Computed values

CuBS2(110)/K3As(10-11) junction by r²SCAN+rVV10 => interface separation energy 0.673 J/m2, minimum interfacial distance 2.31 Å, dipole potential step across the interface 2.19 eV
Cmcm YGe3(010) on Fm-3m NaCl(100) by r²SCAN+rVV10 (remark: this method failed a lab check: work of separation) => interface separation energy 0.861 J/m2
NaF(100)/YCuS2(100) junction by r²SCAN+rVV10 => interface separation energy 0.491 J/m2, minimum interfacial distance 2.17 Å, dipole potential step across the interface -2.26 eV
BPO4(100)/InGaSb2(100) [zincblende (110)] junction by r²SCAN+rVV10 => interface separation energy 0.785 J/m2, minimum interfacial distance 1.94 Å, dipole potential step across the interface 1.84 eV
SiGe(110)/MgSiN2(010) junction, lattice match 2 by r²SCAN+rVV10 => interface separation energy 1.96 J/m2, minimum interfacial distance 1.75 Å, dipole potential step across the interface 1.33 eV
tetragonal GeO2(101)/ZnCN2(100) junction by r²SCAN+rVV10 => interface separation energy 0.741 J/m2, minimum interfacial distance 1.94 Å, dipole potential step across the interface 0.531 eV
Sb2Se3(100)/Bi2S3(100) junction by r²SCAN+rVV10 => interface separation energy 0.481 J/m2, minimum interfacial distance 3.30 Å, dipole potential step across the interface -0.136 eV
R-3m PdCoO2(0001) on P6/mmm LaCu2(0001) by r²SCAN+rVV10 => interface separation energy 5.07 J/m2, minimum interfacial distance 2.22 Å, work function of PdCoO2 minus that of LaCu2 5.13 eV
TiN(100)/TiNiSn(110) junction, lattice match 2 by r²SCAN+rVV10 (remark: this method failed a lab check: work of separation) => interface separation energy 1.96 J/m2
TbPO4(100)/La2O2Te(101) junction by r²SCAN+rVV10 => interface separation energy 0.72 J/m2, minimum interfacial distance 2.17 Å, dipole potential step across the interface 1.47 eV
Fm-3m Al(100) on Fm-3m Ac(100) by r²SCAN+rVV10 => interface separation energy 1.95 J/m2, minimum interfacial distance 3.39 Å, work function of Al minus that of Ac 1.63 eV
Cu(100)/Sr2GeSe4(010) junction by r²SCAN+rVV10 (remark: this method failed a lab check: work of separation) => interface separation energy 0.848 J/m2
CrO2(110)/LaBi(100) junction by r²SCAN+rVV10 => interface separation energy 2.62 J/m2, minimum interfacial distance 2.10 Å, work function of CrO2 minus that of LaBi 2.18 eV
SrTa2O6(100)/NdRhO3(001) junction by r²SCAN+rVV10 => interface separation energy 2.71 J/m2, minimum interfacial distance 2.08 Å, dipole potential step across the interface 0.320 eV
CaF2(111)/Mg2Ge(111) junction by r²SCAN+rVV10 => interface separation energy 0.515 J/m2, minimum interfacial distance 2.04 Å, dipole potential step across the interface -1.01 eV
TiN(100)/ScNiBi(110) junction by r²SCAN+rVV10 (remark: this method failed a lab check: work of separation) => interface separation energy 1.32 J/m2